DFT results

Crystal, Symmetry, Method, Remark, Result
CCo2Mo4, Fd-3m, r2SCAN, -, cell volume V (112 atoms) 1421 Å³
CMn2Si2Ta2, I4/mmm, r2SCAN, doubtful, unit cell volume 179.4 Å³; number of atoms in the cell 14
Ge2Si, Fm-3m, MACE-MPA-0 (machine-learned potential), -, cell volume (12 atoms) 234.5 Å³
CGaNb3, Pm-3m, r2SCAN, -, unit cell volume 78.45 Å³; number of atoms in the cell 5